Computed values

compound  space group  functional  result
W2S3Se  Imm2  rev-vdW-DF2  cell volume V (24 atoms) 447.7 Å³; volume per atom 18.65 Å³
BaAgFeAs2  F222  PET-OMat-S (machine-learned potential)  cell volume 465.4 Å³; number of atoms in the cell 20